Computed values

The (11-20) surface of BaGaAl (P-6m2) (17.7 Å film) was studied in vdW-DF-C09, where its workfunction equals 2.59 eV.
Within SOGGA, a (100) film of Zr₂PdH₂ (about 8 Å thick, with bromine in place of the outermost hydrogen) is found to have a workfunction of 3.69 eV.
Within r2SCAN, a (510)-oriented surface of Sc₄V₆C₉ (#12) is found to have a workfunction of 3.88 eV.
Within r2SCAN+SOC, a (110)-oriented surface of WMoPt₄ (#123) (7.8 Å thick film) is found to have a workfunction of 5.01 eV.
Within r2SCAN+rVV10, a (100)-oriented surface of Ba₅P₉ (#43) (top layer P, then P, P and P) is found to have a workfunction of 4.17 eV.
A (101)-oriented surface of YCr₄Al₈ (#139) (top layer YCr₂Al₂, then Al) was studied in r2SCAN, where its workfunction equals 3.89 eV.
A (010)-oriented surface of TaPtTe₅ (#63) (top layer Te, then 2 Te) was studied in r2SCAN+rVV10, where its workfunction equals 4.87 eV.
Within r2SCAN, a (10-10)-oriented surface of InBiO₂ (#194) (11.6 Å thick film) (remark: doubtful) is found to have a workfunction of 3.86 eV.
Sn_In in a sheet of InS (sublattice concentration 1/18) was studied in r2SCAN (remark: doubtful), where its workfunction equals 4.56 eV.
Within r2SCAN, a (100)-oriented surface of BaMg₄Si₃ (#123) (top layer Mg₂Si₂, then BaMg₂Si) is found to have a workfunction of 4.11 eV.
A (10-14)-oriented surface of Ga₃Se (#166) was studied in r2SCAN+rVV10, where its workfunction equals 4.28 eV.
Within PBEsol, a (110) film of BaZn (about 11 Å thick, with Ca for the outermost Ba) is found to have a workfunction of 3.02 eV.
Within r2SCAN, a (0001)-oriented surface of Ti₅Si₃C (#193) (top layer Ti₃Si₃, then Ti₂C) is found to have a workfunction of 4.40 eV.
A (10-10)-oriented surface of TaCrAlC (#186) (5.1 Å thick film) was studied in r2SCAN, where its workfunction equals 4.47 eV.
Within r2SCAN, a (11-23)-oriented surface of Hf₂NiAl₃ (#166) is found to have a workfunction of 4.10 eV.
Within r2SCAN, a (110)-oriented surface of Ca₆NbO₈ (#225) (top layer half a layer of Ca, then 2 O) is found to have a workfunction of 2.76 eV.
The (001) surface of Co9Si4B2 (I-42m) (ending in B (out of CoB2) over 2 Si) was studied in r2SCAN, where its workfunction equals 4.92 eV.
Within PBEsol+SOC, the (100) surface of TiNi8 (I4/mmm) (3.7 Å film) is found to have a workfunction of 4.69 eV.
Within PBEsol, a (111) film of Hf₃Si (about 7 Å thick, with titanium in place of the outermost hafnium) is found to have a workfunction of 4.18 eV.
Within PBEsol, a (100)-oriented surface of Rh₃Pt₇ (#12) (20.6 Å thick film) is found to have a workfunction of 5.03 eV.
The (20-21) surface of Yb4Mg3H14 (P-62m) (ending in 4 H (out of 5 H) over H) was studied in r2SCAN, where its workfunction equals 3.16 eV.
A (213)-oriented surface of SrIr₂In₂ (#139) was studied in r2SCAN+rVV10, where its workfunction equals 3.82 eV.
Within HSE12s, the (110) surface of ZrCu2Zn (Fm-3m) (4.3 Å film) is found to have a workfunction of 3.97 eV.
Within r2SCAN, the (100) surface of L10 MnPd (P4/mmm) (ending in Pd over Mn) is found to have a workfunction of 4.31 eV.
Within r2SCAN, the (112) surface of CeCuAl3 (I4mm) (ending in Al over CeAl2) is found to have a workfunction of 4.03 eV.
Within r2SCAN, a (001)-oriented surface of ZrAl3-type MgPd₃ (top layer MgPd, then 2 Pd) is found to have a workfunction of 4.26 eV.
A (0001)-oriented surface of Laves phase Mg₂Cu₃Si (top layer Mg, then Si) was studied in r2SCAN, where its workfunction equals 3.84 eV.
A (001)-oriented surface of NiRhB (#62) (spin-restricted) was studied in r2SCAN, where its workfunction equals 4.84 eV.
Within PBEsol, a (110) film of Mg₃Zn₂In (≈9-Å-thick layer with the outermost Mg substituted by Ag, indices in the ordered crystal's lattice basis) is found to have a workfunction of 4.08 eV.
Within r2SCAN, the (100) surface of LaPdIn4 (Cmcm) (ending in LaPdIn4 over LaPdIn4) is found to have a workfunction of 3.97 eV.
A (100)-oriented surface of NiAgCu₂ (#139) (7.5 Å thick film) was studied in WC, where its workfunction equals 4.54 eV.
A (100)-oriented surface of LaRhNP (#129) (7.8 Å thick film) was studied in PBEsol, where its workfunction equals 3.14 eV.